Task: estimate the DFT (r2SCAN) result for Mg2ZrO4 (magnesium zirconium oxide) (C2/m) (temperature: 300 K).
Answer: lattice thermal conductivity along the a axis 9.1 W/m-K, κL along b 17 W/m-K and c-axis phonon thermal conductivity kph 13 W/m-K

Task: estimate the DFT (r2SCAN) result for La4O4SeS2 (Amm2).
Answer: average on-site IFC (La) 187 N/m, average on-site IFC (O) 130 N/m, average on-site IFC (Se) 70 N/m and average on-site IFC (S) 104 N/m

Task: estimate the hybrid DFT (HSE06) result for Tl2Cu2AuBr6 (P-1).
Answer: largest magnitude of the magnetisation integrated over one Au-centred atomic sphere 0.31 μB

Task: estimate the r2SCAN+U result for NiCo(TeO3)2 (C2) (temperature: 600 K).
Answer: frequency at 50% cumulative lattice thermal conductivity for 100 nm grains 52 cm⁻¹ and frequency at 90% cumulative lattice thermal conductivity for 100 nm grains 318 cm⁻¹

Task: estimate the DFT (r2SCAN) result for La6MgSn2S14 (lanthanum magnesium tin sulfide) (P3).
Answer: ordinary refractive index 2.531 and n (E ∥ c) 2.552

Task: estimate the DFT (r2SCAN) result for Ca2Ir2Ge2B (C2/m).
Answer: occupation n_5d per Ir atom 8.1, normalized first moment of the occupied Ir 5d projected density of states about EF -3.69 eV, occupation n_4s per Ge atom 1.5, normalized first moment of the occupied Ge 4s projected density of states about EF -9.21 eV, occupation n_4p per Ge atom 3.2 and normalized first moment of the occupied Ge 4p projected density of states about EF -3.61 eV

Task: estimate the r2SCAN+U result for Eu2Mn(BO3)2 (C2/m).
Answer: CBM effective mass 0.83 m_e

Task: estimate the r2SCAN+rVV10 result for HAsTeO5 (P21/c).
Answer: Vzz at the H nucleus 3.21 ×10²¹ V/m², η of the EFG at H 0.12, magnitude of the H quadrupole coupling constant 0.222 MHz, highest nuclear quadrupole resonance frequency of hydrogen 0.173 MHz, Vzz at the As nucleus 6.22 ×10²¹ V/m² and η of the EFG at As 0.37

Q: What does DFT (r2SCAN) give for intermetallic Y2RuAu (Fm-3m)?
A: The bulk modulus B0 is 108 GPa.

Task: estimate the DFT (r2SCAN) result for SrCuMgF6 (strontium copper magnesium fluoride) (P-31c).
Answer: E_above_hull 49 meV per atom, E_coh per atom 4.67 eV/atom and calculated density 3.86 g/cm^3

Task: estimate the r2SCAN+U+rVV10 result for bismuth manganese oxynitrate (P312).
Answer: NN N–O separation 1.25 Å, NN Mn–O separation 1.85 Å and NN Bi–O separation 2.12 Å

Task: estimate the HSE06+SOC result for the Zn0.875Cd0.125S0.6875Te0.3125/GaAs heterojunction (substrate: GaAs(110)).
Answer: VBO (first layer relative to the second layer) -0.629 eV, calculated bandgap of the first layer 1.933 eV and calculated bandgap of the second layer 1.304 eV